| Crystal | Space group | Functional | Remark | Magnetic moment per formula unit [μB] |
|---|---|---|---|---|
| LiPo₄Te₃ | Pbam | r²SCAN+rVV10 | - | 0.00 |
| Gd8C3S6 | P-31m | PBE | - | 28.00 |
| LaCoN | P4₂/mmc | r²SCAN | - | 0.00 |
| SrMn₂F₆ | P3̄1m | DD-r²SCANH | - | 10.00 |
| TaBF₈ | P2₁2₁2₁ | r²SCAN+rVV10 | - | 0.00 |
| Mn₃Si | Pm3̄n | HSE06 | other calculations of this phase find no net moment | 11.99 |
| La₂CoIr₃Ge₄ | P4̄m2 | r²SCAN | - | 0.00 |
| LaCrN₃ | C2/c | r²SCAN | - | 0.00 |
| RbNaCrO4 | I-4 | r²SCAN | - | 0.00 |
| PtNi₂ | C2/m | PBEsol | - | 1.66 |
| MnRhCoSi | F4̄3m | r²SCAN+rVV10 | - | 5.00 |
| MoPt₂S₆ | C2/m | rev-vdW-DF2 | another spin order may be lower | 1.67 |
| Sr₃YO₄ | Pm3̄m | r²SCAN | - | 0.00 |
| Ag₃IrNb₂S₆ | R3̄m | r²SCAN+rVV10 | - | 0.00 |
| MnCo4Ga5 | P4/mmm | r²SCAN | - | 0.00 |
| Ag2RhHfO5 | P63mc | r²SCAN | the magnetic order is undecided | 1.00 |